Computed values

formula  symmetry  theory  remark  result
SrCuSb2O5  No. 127  r2SCAN meta-GGA  -  unit cell volume 241.9 Å³; number of formula units Z 2
NbSi3C4  No. 156  GFN1-xTB (tight binding)  -  unit cell volume 95.21 Å³; number of formula units Z 1
Tm2YSiO5N  No. 9  r2SCAN meta-GGA  -  volume of the unit cell 504.0 Å³; number of formula units Z 4; volume per atom 12.60 Å³
BaCd2  P6/mmm  HSE06 hybrid DFT  doubtful: it relaxed to a cell whose proportions differ from the given one's by over 8%  volume of the unit cell (Z = 1) 103.4 Å³